Q: What does r2SCAN+rVV10 give for C16H11NOS2 [P-1, triclinic]?
A: The mean Bader charge (C) is 0.05 e, the mean Bader charge (H) is 0.07 e, the mean Bader charge (O) is -1.18 e, the mean Bader charge (N) is -1.33 e and the mean Bader charge (S) is 0.48 e.

Task: estimate the r²SCAN result for Y2Ni2Au [Cmmm, orthorhombic].
Answer: mean Bader charge (Y) 1.66 e, mean Bader charge (Ni) -0.94 e and mean Bader charge (Au) -1.46 e

Q: What does r²SCAN give for Ca3Pd7P4 [C2/m]?
A: The mean Bader charge (Ca) is 1.40 e, the mean Bader charge (Pd) is -0.30 e and the mean Bader charge (P) is -0.53 e.

Q: What does r²SCAN give for Ti3CSbN [P-3m1, trigonal]?
A: The mean Bader charge (Ti) is 1.59 e, the mean Bader charge (C) is -1.97 e, the mean Bader charge (Sb) is -0.91 e and the mean Bader charge (N) is -1.89 e.

Task: estimate the r2SCAN+rVV10 result for C24H10Cr2F4O10P2 [P-1, triclinic].
Answer: mean Bader charge (Cr) 1.19 e, mean Bader charge (H) 0.07 e, mean Bader charge (C) 0.36 e, mean Bader charge (P) 1.45 e, mean Bader charge (O) -1.20 e and mean Bader charge (F) -0.67 e

Q: What does r2SCAN+rVV10 give for C12H12N10O10S2Zn [P-1, triclinic]?
A: The mean Bader charge (Zn) is 1.38 e, the mean Bader charge (C) is 0.61 e, the mean Bader charge (O) is -0.89 e, the mean Bader charge (N) is -0.93 e, the mean Bader charge (H) is 0.17 e and the mean Bader charge (S) is 3.71 e.

Q: What does r²SCAN give for NaLi2ZnF6 [C2/c]?
A: The mean Bader charge (Na) is 0.90 e, the mean Bader charge (Li) is 0.91 e, the mean Bader charge (Zn) is 1.74 e and the mean Bader charge (F) is -0.74 e.

Task: estimate the r2SCAN+rVV10 result for RbGeI2Br [Cm, monoclinic].
Answer: mean Bader charge (Rb) 0.88 e, mean Bader charge (Ge) 0.80 e, mean Bader charge (I) -0.54 e and mean Bader charge (Br) -0.61 e

Task: estimate the r2SCAN+U result for PuF3 [P63/mmc].
Answer: mean Bader charge (Pu) 2.38 e and mean Bader charge (F) -0.79 e

Task: estimate the r²SCAN result for cadmium oxide [Pm-3n, cubic].
Answer: mean Bader charge (Cd) 1.21 e and mean Bader charge (O) -1.21 e

Task: estimate the r²SCAN result for MgAu3Al2 [P4/mmm, tetragonal].
Answer: mean Bader charge (Mg) 1.63 e, mean Bader charge (Au) -1.77 e and mean Bader charge (Al) 1.84 e

Task: estimate the r²SCAN result for HfZrNb14 [Cmmm].
Answer: mean Bader charge (Hf) 0.66 e, mean Bader charge (Zr) 0.82 e and mean Bader charge (Nb) -0.11 e

Q: What does r²SCAN give for Mg6InSn5 [Immm, orthorhombic]?
A: The mean Bader charge (Mg) is 1.46 e, the mean Bader charge (In) is -1.16 e and the mean Bader charge (Sn) is -1.52 e.

Task: estimate the r2SCAN+rVV10 result for CuIn3Se5 [P1, triclinic].
Answer: mean Bader charge (Cu) 0.40 e, mean Bader charge (In) 1.10 e and mean Bader charge (Se) -0.74 e

Q: What does r²SCAN give for Ba12Rh2Ag5 [C2/m, monoclinic]?
A: The mean Bader charge (Ba) is 0.96 e, the mean Bader charge (Rh) is -1.80 e and the mean Bader charge (Ag) is -1.58 e.

Task: estimate the r²SCAN result for Ni2InGa2 [P-3m1, trigonal].
Answer: mean Bader charge (Ni) -0.46 e, mean Bader charge (In) 0.47 e and mean Bader charge (Ga) 0.23 e

Task: estimate the r²SCAN result for Mg2Rh5SiB2 [P4/mbm, tetragonal].
Answer: mean Bader charge (Mg) 1.64 e, mean Bader charge (Rh) -0.75 e, mean Bader charge (Si) 0.63 e and mean Bader charge (B) -0.07 e

Task: estimate the r2SCAN+U result for Cr3Sb(PO4)4 [Pm].
Answer: mean Bader charge (Cr) 1.98 e, mean Bader charge (Sb) 2.15 e, mean Bader charge (P) 3.86 e and mean Bader charge (O) -1.47 e

Q: What does r²SCAN give for Ti4SiB [P4/mcc]?
A: The mean Bader charge (Ti) is 0.86 e, the mean Bader charge (Si) is -1.59 e and the mean Bader charge (B) is -1.85 e.

Q: What does r²SCAN give for LuCuS2 [P3m1]?
A: The mean Bader charge (Lu) is 1.95 e, the mean Bader charge (Cu) is 0.52 e and the mean Bader charge (S) is -1.23 e.

Q: What does r²SCAN give for ScNiRh [Imma, orthorhombic]?
A: The mean Bader charge (Sc) is 1.56 e, the mean Bader charge (Ni) is -0.46 e and the mean Bader charge (Rh) is -1.11 e.

Task: estimate the r2SCAN+rVV10 result for γ-magnesium silver antimonide.
Answer: mean Bader charge (Mg) 1.61 e, mean Bader charge (Ag) -0.86 e and mean Bader charge (Sb) -0.75 e

Task: estimate the r²SCAN result for Ho3Ni6Al2 [Im-3m, cubic].
Answer: mean Bader charge (Ho) 1.31 e, mean Bader charge (Ni) -1.05 e and mean Bader charge (Al) 1.19 e

Task: estimate the r²SCAN result for Ca5LaPd6 [Cmmm, orthorhombic].
Answer: mean Bader charge (Ca) 1.34 e, mean Bader charge (La) 1.41 e and mean Bader charge (Pd) -1.35 e

Task: estimate the r²SCAN result for Sc2ZrRh3 [Cmmm, orthorhombic].
Answer: mean Bader charge (Sc) 1.58 e, mean Bader charge (Zr) 1.61 e and mean Bader charge (Rh) -1.59 e

Task: estimate the r2SCAN+rVV10 result for vacancy-ordered double perovskite cesium hexachloroplatinate [Fm-3m, cubic].
Answer: mean Bader charge (Cs) 0.87 e, mean Bader charge (Pt) 1.07 e and mean Bader charge (Cl) -0.47 e

Task: estimate the r²SCAN result for MoRh2Pt4 [C2/m].
Answer: mean Bader charge (Mo) 1.21 e, mean Bader charge (Rh) -0.06 e and mean Bader charge (Pt) -0.27 e

Q: What does r²SCAN give for Sr2Zn7In [P-4m2, tetragonal]?
A: The mean Bader charge (Sr) is 1.37 e, the mean Bader charge (Zn) is -0.36 e and the mean Bader charge (In) is -0.22 e.

Q: What does r2SCAN+rVV10 give for RbYHgBr6 [P-31c, trigonal]?
A: The mean Bader charge (Rb) is 0.86 e, the mean Bader charge (Y) is 2.10 e, the mean Bader charge (Hg) is 0.80 e and the mean Bader charge (Br) is -0.63 e.

Q: What does r²SCAN give for La3Si2 [Immm, orthorhombic]?
A: The mean Bader charge (La) is 1.05 e and the mean Bader charge (Si) is -1.57 e.

Task: estimate the r2SCAN+rVV10 result for Ba2LaGeS5 [Cmc21, orthorhombic].
Answer: mean Bader charge (Ba) 1.50 e, mean Bader charge (La) 1.90 e, mean Bader charge (Ge) 1.03 e and mean Bader charge (S) -1.19 e

Q: What does r²SCAN give for Ta6CrGa2 [P-62m, hexagonal]?
A: The mean Bader charge (Ta) is 0.51 e, the mean Bader charge (Cr) is -0.86 e and the mean Bader charge (Ga) is -1.10 e.